r2SCAN+rVV10 run on Tl₃Bi₃VS₈ [R-3m] finished: magnetisation μ0M = 0.029 T, spin polarisation at the Fermi level = 100 %
r2SCAN+U+rVV10 run on K₂VBr₆ [C2/m] finished: magnetisation μ0M = 0.044 T
r2SCAN run on Sr₈AuGa₂ [Cm] finished: magnetisation μ0M = 0.019 T, spin polarisation at the Fermi level = 39 %
r2SCAN+rVV10 run on PuSbOS₂ [P2₁/m] finished: magnetisation μ0M = 0.56 T, spin polarisation at the Fermi level = 81 %
r2SCAN run on Li₈NpO₆ [R-3] finished: magnetisation μ0M = 0.24 T
r2SCAN run on HfMnRh₂ [P4/mmm] finished: magnetisation μ0M = 0.89 T, spin polarisation at the Fermi level = -55 %
r2SCAN+U run on MnTi₃V₂(PO₄)₆ [R3] finished: magnetisation μ0M = 0.026 T
r2SCAN+U run on Cd5V3O(PO4)6 [C2/c] finished: magnetisation μ0M = 0.074 T
r2SCAN+U run on Cs2KMoF6 [Fm-3m] finished: magnetisation μ0M = 0.18 T
r2SCAN run on NbSeBr [R3m] finished: magnetisation μ0M = 0.080 T
r2SCAN run on CaLaNi₁₇ [R3m] finished: magnetisation μ0M = 0.47 T, spin polarisation at the Fermi level = -68 %
r2SCAN run on Ni₇Al [Fm-3m] finished: magnetisation μ0M = 0.54 T, spin polarisation at the Fermi level = -64 %
r2SCAN+U run on Ba₂PuO₂(AsO₄)₂ [C2/m] finished: magnetisation μ0M = 0.093 T
r2SCAN run on Ni₂Pd₆Au [C2/m] finished: magnetisation μ0M = 0.32 T, spin polarisation at the Fermi level = -66 %
r2SCAN run on Ti₂CrCoRh₂Al₂ [P-4m2] finished: magnetisation μ0M = 0.11 T, spin polarisation at the Fermi level = -97 %
r2SCAN+U run on MnIn₂VCl₆ [P-1] finished: magnetisation μ0M = 0.38 T
r2SCAN run on Rh₂VGa [I4/mmm] finished: magnetisation μ0M = 0.099 T, spin polarisation at the Fermi level = 9 %
r2SCAN run on Ta₄Co₄Ir₅ [I4/m] finished: magnetisation μ0M = 0.39 T, spin polarisation at the Fermi level = -41 %
r2SCAN run on Hf₆CoGa₂ [P-62m] finished: magnetisation μ0M = 0.024 T, spin polarisation at the Fermi level = -13 %
r2SCAN run on VNi₁₄Sb [P4/mmm] finished: magnetisation μ0M = 0.38 T, spin polarisation at the Fermi level = -79 %
r2SCAN+U+rVV10 run on VF₄ (vanadium(IV) fluoride) [C2/c] finished: magnetisation μ0M = 0.19 T
r2SCAN run on Na₃ScF₇ [Cm] finished: magnetisation μ0M = 0.083 T, spin polarisation at the Fermi level = -100 %
r2SCAN+U run on ZnNpF₆ [Fm-3m] finished: magnetisation μ0M = 0.24 T
r2SCAN+U run on KCuPuBr₅ [C2/c] finished: magnetisation μ0M = 0.21 T